DFT results

Crystal  Symmetry  Theory  Result
Nb3F14  C2/m  r2SCAN meta-GGA  calculated minimum direct band gap 1.22 eV
Ba3PBr3  Cmmm, orthorhombic  r2SCAN meta-GGA  calculated minimum direct band gap 1.40 eV
Pd3S4Cl2  C2/m, monoclinic  HSE06 hybrid DFT  calculated minimum direct band gap 1.78 eV
Fr3AuSn4  Imm2, orthorhombic  HSE06 hybrid DFT  calculated minimum direct band gap 1.27 eV
La3MgO4N  P4/mmm  HSE06 hybrid DFT  calculated minimum direct band gap 1.46 eV; mass per unit volume 6.55 g/cm^3; decomposition energy ΔE_d (compound minus competing phases) 90 meV/atom
CsLi4F5  F-43m, cubic  HSE06 hybrid DFT  calculated minimum direct band gap 8.02 eV; mass per unit volume 3.10 g/cm^3; decomposition energy ΔE_d (compound minus competing phases) 175 meV/atom
Ag2GeF6  P-31m, trigonal  HSE06 hybrid DFT  calculated minimum direct band gap 3.86 eV
Na2BaP2  I4/mmm, tetragonal  r2SCAN meta-GGA  calculated minimum direct band gap 0.65 eV